Simulation summary

* GaLuO₃ (#8): PBEsol cell volume (20 atoms) 247.0 Å³
* BaPdSe2 (Cmcm): WC unit cell volume (16 atoms) 445.9 Å³
* CaGeN (#129): MACE-MPA-0 (machine-learned potential) unit cell volume 96.07 Å³, number of atoms in the cell 6
* GaAl6N7 (R3m): PET-OMAD-S+D3(BJ) (machine-learned potential) conventional cell volume (hexagonal axes, 42 atoms) 438.3 Å³
* CdAlAsO (#29): MACE-MPA-0+D3(BJ) (machine-learned potential) unit cell volume (16 atoms) 300.6 Å³
* La₂FeGaO₆ (#14): HSE06 unit-cell volume 239.4 Å³, number of atoms in the cell 20
* Ta3N5 (Cmcm): vdW-DF-cx volume of the unit cell 408.3 Å³, number of formula units Z 4
* InGa₂Al₂As₅ (#119): r²SCAN cell volume V 477.8 Å³, number of formula units Z 2
* B₄AsN₃ (#215): PET-MAD-S 1.6 (machine-learned potential) cell volume V (8 atoms) 62.26 Å³
* GaBiSe₂ (#166): LDA unit cell volume (hexagonal axes, 12 atoms) 302.2 Å³
* Nb2MnFe (P4/mmm): MACE-MPA-0 (machine-learned potential) volume of the unit cell (4 atoms) 57.66 Å³, volume per atom 14.41 Å³
* W₂SSe₃ (#156): vdW-DF-cx cell volume 118.5 Å³, number of formula units Z 1
* Ta₂Ru₆AlZn₃ (#107): PBEsol volume of the conventional unit cell 335.8 Å³, number of atoms in the cell 24
* PdCuZn2 (Pmmn): r2SCAN+SOC cell volume 106.2 Å³, number of formula units Z 2
* ilmenite-type potassium metaantimonate: r²SCAN unit cell volume (hexagonal axes) 461.7 Å³, number of formula units Z 6, volume per atom 15.39 Å³
* B2 AuZn: SevenNet-l3i5 (machine-learned potential) conventional cell volume 32.55 Å³, number of formula units Z 1, volume per atom 16.27 Å³
* SrMgSSe (#160): r²SCAN unit cell volume (hexagonal axes, 12 atoms) 285.6 Å³, volume per atom 23.80 Å³
* Ba5In2 (Ibam): r²SCAN cell volume V 1289 Å³, number of atoms in the cell 28
* Hf₂Si₂PI (#99): PET-OMAD-S (machine-learned potential) volume of the conventional unit cell (Z = 1) 117.3 Å³
* Zr₂ON₂ (#12): r²SCAN unit cell volume (Z = 6) 365.1 Å³
* Pb₄CdSe₅ (#139): MACE-MPA-0 (machine-learned potential) unit-cell volume (20 atoms) 580.8 Å³, volume per atom 29.04 Å³
* Ta₃MoSe₂ (#99): r2SCAN+rVV10 unit cell volume (6 atoms) 112.3 Å³
* AgHg₂LaBi₂ (#164): r²SCAN volume of the unit cell 163.7 Å³, number of formula units Z 1
* Rb₂LiTlI₄ (#10): PBEsol cell volume V (8 atoms) 326.4 Å³